Simulation summary

| compound | space group | theory | result |
|---|---|---|---|
| KSr2Cu2I2 | P-6m2 | r²SCAN | magnetic moment 0.00 μB per formula unit |
| Ru2IrSb3S3 | Pc | PBE | magnetic moment 0.00 μB/formula unit |